First-principles data

Tm5Sb3 (space group Pnma, no. 62) / r2SCAN+rVV10 / ρλ product along the least favorable axis 55.4 ×10⁻¹⁶ Ω m²